Calculated properties

RhPt3Sb8 [R-3], neutral Pt vacancy, 24-atom cell, from the pure elements
functional: r²SCAN
ΔE$_f$: 3.6 eV

CaPtLi2 [P4/mmm]
functional: optPBE-vdW
lowest optical-branch frequency at the BZ center (negative for an imaginary mode): -35.69 cm⁻¹

o-HfO$_2$ [Pca2$_1$], Rh atom occupying a Hf lattice site
functional: HSE
full width at half maximum of the emission band at 300 K for hole capture at charge -2: 0.73 eV

BiVO$_4$ (bismuth vanadium oxide) [C2]
functional: r²SCAN
remark: signs depend on the cell's orientation
d$_{23}$ (SHG): -8.88 pm/V
d$_{16}$ (SHG): 4.52 pm/V
d$_{22}$ (SHG): -3.07 pm/V
d$_{14}$ (SHG): -1.33 pm/V

Ti-Au-Zn compound Ti$_6$AuZn [Pm$\bar{3}$]
functional: r²SCAN
elastic stiffness C11: 233 GPa
elastic stiffness C12: 77.1 GPa
elastic stiffness C44: 62.8 GPa

LaRb$_3$As$_2$O$_6$ [P$\bar{3}$m1]
functional: r²SCAN
compression modulus: 40 GPa

rock salt HgSe [Fm$\bar{3}$m]
functional: r²SCAN
r.m.s. velocity on the Fermi surface: 6.47 10⁵ m/s
ω$_p$ (E ∥ a): 5.20 eV
plasma frequency along the b axis: 5.20 eV
plasma frequency for light polarized along c: 5.20 eV

CuZn$_2$AlTe$_4$ (copper zinc aluminum telluride) [I$\bar{4}$2m]
functional: AFQMC on cohesion (against r2SCAN)
auxiliary-field quantum Monte Carlo correction to the cohesive energy: 0.02 eV/atom

Zr-Fe-Co compound Zr$_2$Fe$_2$Co$_{15}$ [R$\bar{3}$m]
functional: r2SCAN + SOC
orbital moment per Zr atom (M ∥ a): -0.020 μ_B

Mg$_2$TaO$_3$ (magnesium tantalum oxide) [P$\bar{3}$m1]
functional: RPA@r2SCAN
E$_f$: -2.5 eV/atom

Ba2LaRuO6 [R-3], (11-20) surface, ending in half a plane of O over O, from the bulk band edges
functional: HSE
surface electron affinity χ: 3.5 eV

ordered Zr$_{0.5}$Ti$_{0.5}$O$_2$ [P1]
functional: r²SCAN
remark: signs depend on the cell's orientation
d$_{33}$ (SHG): -5.08 pm/V
d$_{11}$ (SHG): -1.82 pm/V
d$_{23}$ (SHG): 1.75 pm/V
d$_{22}$ (SHG): 1.72 pm/V
d$_{32}$ (SHG): 1.48 pm/V
d$_{13}$ (SHG): 0.65 pm/V

GaSr$_2$SbP [P2$_1$/m]
functional: r2SCAN+rVV10
remark: metallic, and in good metals electrons carry most of the heat
bulk-to-shear modulus ratio: 2.05
longitudinal sound velocity: 3.65 km/s
speed of sound (transverse waves): 1.99 km/s
mean acoustic wave velocity: 2.22 km/s
θ$_D$: 213 K
minimum lattice thermal conductivity κ$_{min}$: 0.44 W/m-K

Zn$_2$SiO$_4$-II, neutral missing Zn atom, Zn-rich
functional: r²SCAN
formation energy before relaxation: 7.53 eV
total magnetic moment change ΔM: 2 μ_B

Na$_2$MgH$_4$ (sodium magnesium hydride) [I4/mmm]
functional: HSE
V/N: 12 Å^3/atom

Mn$_2$PdNiSb$_2$ (manganese palladium nickel antimonide) [R3m], +2% biaxial strain in the (0001) plane
functional: GGA-PBEsol
net magnetization: 1.3 μB/atom

Fe$_9$O$_{10}$ (iron oxide) [P$\bar{1}$], u: 5.0, double counting: following, bands: pbesol, kelvin: 600, wavelength: 633
functional: PBEsol+DMFT at 600 K with U = 5 eV and no U on the anions
remark: with a gap that is probably too wide
DMFT-calculated reflectivity R at λ = 633 nm: 16 %
DMFT absorption coefficient at 633 nm: 2.8 per μm
optical absorption edge of the insulator at α = 5 μm⁻¹ from dynamical mean-field theory: 2.5 eV
DMFT solar absorptance of an insulating film 200 nm thick: 30 %

LuMn2Ge2 [I4/mmm]
functional: r²SCAN
rigidity modulus: 53 GPa
elastic modulus: 130 GPa

sulvanite-type Cu3TaSe4 [P-43m]
functional: r²SCAN
Fröhlich coupling constant α for electrons: 0.129
electron-polaron binding energy E$_b$: 4.1 meV
electron-polaron mass m$_{pol}$: 1.1 m₀
hole polaron coupling constant (Froehlich alpha): 0.104
polaronic binding energy of a hole: 3.3 meV
hole-polaron mass m$_{pol}$: 0.79 m₀

SnF$_4$ (tin fluoride) [I4/mmm], Sb atom occupying a Sn lattice site
functional: r2SCAN+rVV10 with HSE06 band edges
full width at half maximum of the emission band at 300 K for hole capture at charge 0: 0.85 eV

In$_3$CuCl$_4$ (indium copper chloride) [I$\bar{4}$2m]
functional: mBEEF
CBM effective mass: 0.85 m₀

Co-Ni-Zn compound CoNi$_2$Zn [P4/mmm]
functional: GGA-PBEsol
c$_{12}$: 83.44 GPa
c$_{13}$: 165.7 GPa
c$_{33}$: 264.9 GPa
c$_{44}$: 129.8 GPa
highest spin moment of any atom: 1.682 μ_B
ν$_H$: 0.298

In-Sn-Bi compound In$_7$Sn$_2$Bi$_3$ [P2/m]
functional: r2SCAN+rVV10
ratio of absorption cross-section to particle volume for a small sphere suspended in water at wavelengths of 400 to 700 nm: 5.7 μm²/μm³
ratio of absorption cross-section to particle volume for a small sphere suspended in water at wavelengths of 700 to 1350 nm: 1.6 μm²/μm³

K$_2$HgO$_2$ (101) (I4/mmm)/Rb$_2$HgO$_2$ (110) (I4/mmm) heterojunction
functional: r2SCAN+rVV10 with HSE06 band edges
hole barrier from the film into the substrate: -0.128 eV
electron barrier from the substrate into the film: -0.234 eV

Bi$_2$CrS$_4$ (bismuth chromium sulfide) [P2$_1$/m]
functional: r2SCAN+rVV10
remark: the magnetic order is undecided
net magnetization: 0.4 μB/atom

Sr4Mn3O10 [Cmce]
functional: r2SCAN+U
energy above the ground-state hull: 4 meV/atom
crystallographic density D$_x$: 5.24 g cm⁻³

BiSb (bismuth antimonide) [I4mm]
functional: r2SCAN+rVV10
E$_f$: 0.0 eV/atom

kotulskite (PdTe) [P6$_3$/mmc], dilute Sb dopant
functional: r²SCAN
remark: it replaces Te
dissolution energy at saturation: -0.03 eV
solute misfit volume: -1.8 Å³ per solute atom

HfNb$_3$C$_4$ (hafnium niobium carbide) [Pm$\bar{3}$m]
functional: r²SCAN
net transport spin polarization along the majority-spin direction: 0.00 %
smallest unscreened plasma frequency for any polarisation direction: 6.62 eV
maximum plasma frequency over all directions: 6.62 eV
ρ$_{0λ}$: 8.9 10⁻¹⁶ Ω m²
product of bulk resistivity and mean free path along the most favourable axis: 8.9 10⁻¹⁶ Ω m²
ρ$_{0λ}$ along the worst transport axis: 8.9 10⁻¹⁶ Ω m²

TiIrO$_4$ (titanium iridium oxide) [P$\bar{4}$2$_1$m]
functional: r²SCAN
crystallographic density D$_x$: 7.964 g cm⁻³
mean NN distance: 1.939 Å

CoMnBr$_4$ (cobalt manganese bromide) [C2/m]
functional: r2SCAN+U+rVV10
average on-site plus induced spin moment μ$_s$ per Co: 3 μ_B
average on-site plus induced spin moment μ$_s$ per Mn: 5 μ_B

Tl$_3$BS$_3$ [P2$_1$/m]
functional: r²SCAN
compression modulus: 17 GPa